Formula & Space group & Case & Functional & Result \\
\hline
monoclinic Zr2Nb2C3(001) surface & C2/m, monoclinic & top layer Nb, then C & DFT (r2SCAN) & outer atoms move out from slab middle (Nb) -0.12 Å \\
orthorhombic BaSrZn3(170) surface & Cmcm, orthorhombic & top layer Zn, then BaZn & r2SCAN+rVV10 & outer atoms move out from slab middle (Zn) -0.25 Å \\